DFT results

We ran MS2 on Pd6AgGa2 in Fmmm, no. 69 (remark: doubtful: it includes the strain energy of another functional's geometry) and found that its formation energy per atom is -0.42 eV atom⁻¹.
We ran r2SCAN+rVV10 on RbDyS2(10-14) [R-3m] covered by Gd2BiO2(103) [I4/mmm] (remark: this method failed a lab check: work of separation) and found that its interfacial work of separation is 1.20 J m-2.